cubic LuMgPtIn in F$\bar{4}$3m was studied in DFT-HSE06, where its calculated band gap equals 0.0 eV.
A neutral Ta vacancy in TaNbP2 in Imm2 (36-atom cell, from the pure elements) was studied in rev-vdW-DF2 (remark: doubtful: it includes the strain energy of another functional's geometry), where its formation enthalpy equals 4.3 eV.
trigonal GeSb in P$\bar{3}$m1 was studied in r2SCAN+rVV10, for the best-conducting or the mean polarisation, where its ħω_p of the lowest plasmon (most conductive polarisation or polarisation average) equals 5.32 eV.
monoclinic Hf$_2$ZrC$_3$ in P2/m was studied in PW91, where its electronic density of states near the Fermi level (within about 0.4 eV) equals 0.145 states/eV per atom.
monoclinic PdTi$_2$S$_4$ in Cm was studied in DFT-r2SCAN, where its heat of formation equals -1.3 eV per atom.
Within DFT-r2SCAN, orthorhombic NbSbO$_4$F$_2$ in I2$_1$2$_1$2$_1$ is found to have a calculated band gap of 3.5 eV.
In2BrCl in Amm2 was studied in HSEsol, where its calculated minimum vertical gap between the valence and conduction bands equals 1.63 eV, its volumetric mass density equals 4.82 g/cc and its formation energy ΔE$_{cp}$ relative to the most competing phases equals 11 meV atom⁻¹.
tetragonal Cs$_2$AgAsBr$_6$ in P4mm was studied in DFT-HSE06, where its calculated band gap equals 0.6 eV.